Formula & Functional & Remark & E_form [eV per atom] \\
\hline
amorphous Si0.66Y0.23La0.11O1.83 & r2SCAN meta-GGA & a learned potential made the glass & -3.205 \\
amorphous Si0.64Sc0.27Sr0.09OxNy (N/(N+O) = 0.32) & r2SCAN meta-GGA & a learned potential made the glass & -2.513 \\
amorphous Si0.55Y0.3La0.15OxNy (N/(N+O) = 0.36) & r2SCAN meta-GGA & a learned potential made the glass & -2.605 \\
amorphous Si0.73Y0.27OxNy (N/(N+O) = 0.12) & r2SCAN meta-GGA & a learned potential made the glass & -2.902 \\